Calculated properties

Within derived from Berry phases for the Born charges (r2SCAN+U), KGe₂V₃O₉ [P6₃/mmc, No. 194] is found to have a largest principal Born effective charge of V of 4.41 e.